At the r2SCAN+rVV10 level, Y3Bi2Sb (P-3m1) shows an unscreened intraband plasma energy of 2.23 eV, a lowest plasmon energy of 14.93 eV, a solar-weighted absorptance of an optically thick sample of 59 %, a visible transmittance T_vis at a film thickness of 10 nm of 32 %, a hyperbolic window width of 0.00 eV and a mean ε2 over 800–2500 nm (interband only, no Drude term) of 8.6.
At the r2SCAN level, SrO (P63/mmc) shows a compression modulus of 90 GPa. In the lab, SrO (Fm-3m) shows a bulk modulus of 88 GPa (ultrasonics).
At the HSE06 level, TlP5 (Pmc21) shows a high-frequency dielectric constant ε∞ of 9.44, an optical index n of 3.07, an optical birefringence of 0.275, a reflectance in the transparent region below the gap of 0.259 and an αe of 25.1 Å³ per formula unit.
According to r2SCAN+rVV10 with HSE06 band edges, orthorhombic MgTe2O5(010) covered by antiferroelectric PbZrO3(011) has a valence-band edge of PbZrO3 above that of MgTe2O5 of -0.57 eV and a conduction-band edge of PbZrO3 above that of MgTe2O5 of -0.30 eV.
According to optB88-vdW, TiRhCuSn (F-43m) (remark: without LO-TO splitting) has a highest Γ-point phonon frequency of 198 cm⁻¹.
According to r2SCAN, La5Co2Al2 (Pbam) (remark: metallic, and in good metals electrons carry most of the heat) has a bulk/shear modulus ratio of 1.75, a longitudinal sound velocity vL of 3.70 km s⁻¹, a transverse elastic wave velocity vt of 2.11 km s⁻¹, an average acoustic velocity of 2.34 km s⁻¹, a Debye temp. of 237 K and a minimal lattice thermal conductivity (k_min) of 0.51 W m⁻¹ K⁻¹.
At the r2SCAN+U and HSE06 level, MgCrP2O7 (C2) shows a high-frequency dielectric constant ε∞ of 2.81, an ε_ion of 8.88, an optical index n of 1.68, an optical birefringence of 0.015, a reflectance in the transparent region below the gap of 0.064 and an αe of 10.9 Å³ per formula unit.
According to PBEsol, BaSrHfNbO6 (F-43m) (remark: doubtful) has a density of electronic states g(E) within roughly 0.4 eV on either side of the Fermi level of 0.210 states/eV per atom.